Simulation summary

According to DFT-r2SCAN, Ga₃SiCN₃ in Pmn2₁ has a unit-cell volume (16 atoms) of 177.0 Å³.
At the MS0 level, hcp Sn in P63/mmc shows a unit cell volume (2 atoms) of 52.32 Å³.
At the DFT-r2SCAN level, Au2Al3Si5 in P3 shows a cell volume of 1546 Å³ and a number of formula units Z of 8.
At the DFT-PBE level, InGaPSb in Pmm2 shows a unit cell volume of 224.8 Å³ and a number of formula units Z of 2.
According to DFT-PBEsol, Zn₃HgMg₂S₆ in P3m1 has a unit cell volume of 255.6 Å³ and a number of formula units Z of 1.
At the DFT-r2SCAN level, ZrCu₄S₄ in I4̄2m shows a unit cell volume of 330.3 Å³ and a number of atoms in the cell of 18.
At the r2SCAN+SOC level, ordered AlP₀.₅As₀.₃₇₅Sb₀.₁₂₅ in P3m1 shows a cell volume V of 358.7 Å³, a number of atoms in the cell of 16 and a volume per atom of 22.42 Å³.
According to DFT (LDA), Ga₅InP₆ in R3 has a unit-cell volume (hexagonal axes) of 737.9 Å³ and a number of atoms in the cell of 36.